DFT results

PET-OMat-S (machine-learned potential) predicts that the barium magnesium iridium oxide Ba2MgIrO6 [Fm-3m] (remark: not the ground state) has a cell volume (Z = 4) of 546.5 Å³ and a volume per atom of 13.66 Å³.
PET-OMat-S (machine-learned potential) predicts that TiCrAl6 intermetallic [P4/mmm] has a volume of the unit cell of 120.8 Å³ and a number of atoms in the cell of 8.
DFT-PBE predicts that rock-salt barium oxide has a conventional cell volume (Z = 4) of 172.9 Å³.
DFT-r2SCAN predicts that monoclinic copper germanium sulfide [Cc] has a volume of the unit cell of 438.6 Å³, a number of formula units Z of 4 and a volume per atom of 18.27 Å³.
MACE-MPA-0 (machine-learned potential) predicts that Fe7Ru intermetallic [Im-3m] has a unit cell volume of 196.0 Å³ and a number of atoms in the cell of 16.
MACE-MPA-0 (machine-learned potential) predicts that ScInN2 [P3m1] has a unit cell volume of 120.9 Å³ and a number of atoms in the cell of 8.
DFT-HSE06 predicts that InRhTeO6 [P42nm] has a unit cell volume (18 atoms) of 206.8 Å³.
DFT-r2SCAN predicts that Ir2Cu2Al3 intermetallic [I4mm] has a cell volume V of 183.1 Å³ and a number of formula units Z of 2.
DFT-PBEsol predicts that Sc2RuNi intermetallic [P4/mmm] has a unit cell volume (Z = 1) of 62.30 Å³ and a volume per atom of 15.57 Å³.
DFT-PBEsol gives scandium monogermanide [P21/m] a cell volume (Z = 2) of 74.37 Å³.
r²SCAN+rVV10 gives the sodium titanium selenide Na4TiSe4 [C2/c] a cell volume V of 3576 Å³ and a number of formula units Z of 16.
MACE-MPA-0 (machine-learned potential) predicts that TaTi3Ru4Ni4Pt4 [Immm] has a unit cell volume of 447.7 Å³ and a number of atoms in the cell of 32.
PET-MAD-S 1.6+D3(BJ) (machine-learned potential) predicts that Cu2HgSnTe4 [Fmm2] has a volume of the conventional unit cell (Z = 4) of 954.4 Å³.
DFT-PBEsol predicts that the iridium cobalt nickel germanide IrCo3Ni4Ge4 [P3m1] has a unit cell volume of 141.8 Å³ and a number of atoms in the cell of 12.
r²SCAN+U gives the cesium cobalt gold fluoride Cs2CoAuF6 [I4/mmm] a unit cell volume (20 atoms) of 365.2 Å³.
rev-vdW-DF2 gives SbNiO3 [P4mm] a cell volume V (5 atoms) of 56.27 Å³.
DFT-r2SCAN predicts that the strontium palladium carbide Sr2PdC3 [P3m1] has a conventional cell volume of 252.4 Å³, a number of formula units Z of 2 and a volume per atom of 21.03 Å³.
DFT (LDA) gives Cs2NaSbBr6 [Fm-3m] a cell volume V (40 atoms) of 1339 Å³ and a volume per atom of 33.49 Å³.
DFT-r2SCAN gives Ba3Ca intermetallic [Fm-3m] a volume of the unit cell of 943.4 Å³ and a number of formula units Z of 4.
r²SCAN+rVV10 gives alluaudite-type NaCdIn2(PO4)3 a volume of the unit cell (76 atoms) of 961.4 Å³.
r²SCAN+rVV10 gives Ta2CBr2 [R-3m] a cell volume (hexagonal axes, 15 atoms) of 260.4 Å³.
DFT-r2SCAN predicts that Cr3Ir intermetallic [Immm] has a unit cell volume (Z = 2) of 96.90 Å³ and a volume per atom of 12.11 Å³.
PET-MAD-S 1.6 (machine-learned potential) predicts that HfSiC2 [Pmn21] has a conventional cell volume of 91.80 Å³ and a number of formula units Z of 2.
DFT-PBE predicts that Lu2Pt2In intermetallic [P4/mbm] has a volume of the conventional unit cell (10 atoms) of 213.7 Å³.